crystal  space group  theory  result
Cu3Au-type Ir3Ta  -  LDA  unit cell volume 57.36 Å³; number of atoms in the cell 4
LiPbAs (lithium lead arsenide)  P4_2/mmc  PET-MAD-S 1.6 (machine-learned potential)  unit-cell volume (Z = 2) 168.4 Å³
CdS  P3m1  HSE06+D3  unit-cell volume (Z = 6) 287.5 Å³
La3ScMo8Al16  I4/mmm  r2SCAN  unit cell volume 990.1 Å³; number of atoms in the cell 56
Ca2Cu4GaSi3  P4mm  r2SCAN  unit cell volume 164.1 Å³; number of formula units Z 1; volume per atom 16.41 Å³
Sc2RuSnC (scandium ruthenium tin carbide)  P4/mmm  r2SCAN  unit cell volume (5 atoms) 83.10 Å³
strontium aluminum niobate  P4/mmm  r2SCAN  volume of the unit cell (Z = 1) 120.5 Å³
CN3Nb3Ru  Pm  PBEsol  unit cell volume (Z = 1) 84.31 Å³
Hf2RhCu3Al2  P3m1  PET-OMat-S (machine-learned potential)  unit-cell volume 124.8 Å³; number of atoms in the cell 8
C5Si4Ta  P3m1  vdW-DF-cx  conventional cell volume 111.7 Å³; number of atoms in the cell 10; volume per atom 11.17 Å³
NiSSe  P3m1  r²SCAN+rVV10  volume of the unit cell 50.01 Å³; number of formula units Z 1
sodium nitrate  Pmmn  MACE-MPA-0 (machine-learned potential)  cell volume (10 atoms) 134.3 Å³; volume per atom 13.43 Å³
Rb2Ti2O5  C2/c  r²SCAN+U  volume of the conventional unit cell 563.0 Å³; number of formula units Z 4; volume per atom 15.64 Å³
FrSbSnTe3  P2_1/m  r²SCAN+rVV10  volume of the unit cell (12 atoms) 487.3 Å³
Sr2InSi  Amm2  PBEsol  volume of the conventional unit cell (Z = 2) 247.8 Å³; volume per atom 30.98 Å³
Sn4S5Se3  R3m  PBEsol  unit-cell volume (hexagonal axes) 878.3 Å³; number of atoms in the cell 36
SmIr intermetallic  Pm-3m  PBE  cell volume (Z = 1) 42.96 Å³
Sc2FeSn2  C2/m  r2SCAN  volume of the conventional unit cell 426.0 Å³; number of formula units Z 4
CuGeS5Sb2  P3m1  rev-vdW-DF2  volume of the conventional unit cell (Z = 1) 186.2 Å³
SrSnZnSb2 (strontium tin zinc antimonide)  Cmc2_1  optPBE-vdW  cell volume V 610.7 Å³; number of atoms in the cell 20; volume per atom 30.54 Å³
K2O12P4Pb  I-4  r2SCAN  volume of the unit cell (38 atoms) 566.2 Å³
VZnC (vanadium zinc carbide)  C2/m  r2SCAN  conventional cell volume (Z = 52) 1691 Å³
LiMgAg2 intermetallic  P4/mmm  r2SCAN  unit-cell volume 68.27 Å³; number of atoms in the cell 4
AlB2-type scandium diboride  P6/mmm  r2SCAN  conventional cell volume 30.15 Å³; number of atoms in the cell 3
Ca2NiCu  Amm2  MACE-MPA-0 (machine-learned potential)  cell volume V (8 atoms) 184.5 Å³
NiMo2S4  P-1  r2SCAN  conventional cell volume 222.9 Å³; number of atoms in the cell 14
wurtzite CdTe  P63mc  PET-OMat-S (machine-learned potential)  volume of the conventional unit cell 145.5 Å³; number of atoms in the cell 4
HfTiIr  Imma  r2SCAN  unit cell volume 206.0 Å³; number of atoms in the cell 12; volume per atom 17.17 Å³
ScGa2 intermetallic  P6/mmm  r2SCAN  unit cell volume (Z = 1) 52.47 Å³
Cu4S3O  I-42m  MACE-MPA-0 (machine-learned potential)  volume of the unit cell (Z = 2) 252.9 Å³
AgCdCuSSnTe3  P1  PBEsol  unit cell volume 228.5 Å³; number of formula units Z 1
Ga4Al3PAs6  R3m  CHGNet 0.3.0 (machine-learned potential)  cell volume (hexagonal axes, Z = 3) 974.0 Å³